Computed values

With r²SCAN, we obtain for Fe₂Co₅ [No. 12] a total magnetic moment per atom of 2.2 μB per atom.

Calculations on HfNiP₂ [No. 129] with r²SCAN yield a real relative permittivity (n² − k²) at 633 nm of -1.6 and an absorptive part ε_2 of the complex permittivity for 633 nm light of 19.

With HSE, we obtain for TiIr [No. 65] a lowest optical-branch frequency at the BZ center (negative for an imaginary mode) of 107.5 cm^-1.

With PBEsol+SOC, we obtain for Mg substituting for Ti in TiCu2 [Fd-3m] (1 in 8) a N(E) within ~0.4 eV of E_F of 1.016 states/eV per atom, a net magnetic moment of the simulation cell (spin only) of 10.89 Bohr magnetons, a largest on-site spin moment of 1.112 Bohr magnetons and a maximum absolute site-resolved orbital moment m_orb of 0.013 Bohr magnetons.

Calculations on WO3 [P21/c] (at 300 K) with r²SCAN yield a force from third-order IFCs as % of that from second-order IFCs at classical thermal displacements of 13, a percentage contribution of four-phonon processes to the scattering of heat-carrying phonons of 7 and a tunnelling contribution as a percentage of thermal conductivity of 6.

With HSE, we obtain for ordered Hg₀.₇₅Cd₀.₂₅Te [No. 215] (remark: without spin-orbit coupling) a calculated band gap of 0.3 eV.

With r2SCAN+rVV10, we obtain for trigonal calcium hydroxide (0001) deposited on bcc tantalum (110) (remark: an idealized interface; this method failed its lab check) an inverse interface capacitance 1/C_i (ions frozen) of -2.5 m²/F and a ΔEOT (frozen ions) of -0.9 angstrom.

With HSE, we obtain for CmHBr2 [P63/mmc] a calculated E_g^dir of 4.45 eV and a calculated E_g (with SOC) of 4.08 eV.

Calculations on CdVO₃Cl [No. 62] with r²SCAN yield a minimum vanadium–oxygen bond distance d_min of 1.62 angstrom, a minimum cadmium–oxygen bond distance d_min of 2.25 angstrom and a minimum cadmium–chlorine bond distance d_min of 2.61 angstrom.

With r²SCAN, we obtain for Ba₄YPt₃O₁₂ [No. 12] an elastic constant C44 of 23.0 GPa, an elastic constant C55 of 37.0 GPa, an elastic constant C66 of 45.3 GPa, an elastic constant C15 of 13.6 GPa, an elastic constant C25 of -0.3 GPa and an elastic constant C35 of -0.4 GPa.

Calculations on an IrP₃O₉(011̄) slab [No. 2] (top layer O, then P) with r²SCAN yield a directionally averaged tensile surface stress of 0.3 N/m.

With r²SCAN, we obtain for ordered In₀.₅Al₀.₅As₀.₇₅P₀.₂₅ [No. 160] a V/N of 25 Å^3/atom.